First-principles data

Compound; Space group; Functional; Result
Li-Ga compound LiGa; No. 227; PET-OMAD-S (machine-learned potential); incompressibility 45 GPa
NaCu2Ti2Te4; R3m; r²SCAN; volume 24.3 A^3/atom